DFT results

| crystal | space group | method | result |
|---|---|---|---|
| HfWC | P3m1, no. 156 | SevenNet-l3i5 (machine-learned potential) | conventional cell volume 42.49 Å³; number of formula units Z 1; volume per atom 14.16 Å³ |
| AuNiPdSn | P3m1 | PET-OMat-S (machine-learned potential) | unit cell volume 74.49 Å³; number of formula units Z 1; volume per atom 18.62 Å³ |
| LiIn2S4 | Fd-3m | r²SCAN+rVV10 | cell volume 1211 Å³; number of atoms in the cell 56 |
| Y3Fe2Ga9 | Immm, no. 71 | r2SCAN meta-GGA | unit-cell volume 491.7 Å³; number of formula units Z 2; volume per atom 17.56 Å³ |
| Sr2Ir3Rh | R-3m, no. 166 | PET-MAD-S 1.6 (machine-learned potential) | volume of the unit cell (hexagonal axes, Z = 3) 342.8 Å³ |
| FeIr4Rh3 | C2/m | PET-OMat-S (machine-learned potential) | conventional cell volume 225.2 Å³; number of formula units Z 2 |
| KHF2 | R-3m | SCAN+rVV10 | volume of the unit cell (hexagonal axes, 12 atoms) 198.0 Å³ |
| ZnIn2As2Te | Pmn21, no. 31 | r2SCAN meta-GGA | unit cell volume 342.4 Å³; number of formula units Z 2 |
| Ba4ZnCd | P2/m | r²SCAN+D3(BJ) | unit cell volume 265.3 Å³; number of atoms in the cell 6; volume per atom 44.21 Å³ |
| NbSiC2 | P3m1, no. 156 | PET-OMAD-S (machine-learned potential) | conventional cell volume (Z = 3) 146.3 Å³ |
| SrHfTi2O7 | I-4m2, no. 119 | r2SCAN meta-GGA | unit cell volume 269.5 Å³; number of atoms in the cell 22 |
| RhAs2 (rhodium diarsenide) | P21/c, no. 14 | MACE-MPA-0 (machine-learned potential) | cell volume V (Z = 4) 215.3 Å³ |